{"compound": "Y2MgCu3", "space_group": "P-3m1", "method": "r²SCAN", "⟨q_Bader⟩(Y) [e]": 1.53, "⟨q_Bader⟩(Mg) [e]": 1.48, "⟨q_Bader⟩(Cu) [e]": -1.51}
{"compound": "Cs3Pm3NpS8", "space_group": "#166", "method": "r2SCAN+rVV10", "first-neighbor distance r(Np–S) [Å]": 2.72, "first-neighbor distance r(Pm–S) [Å]": 2.82, "first-neighbor distance r(Cs–S) [Å]": 3.50}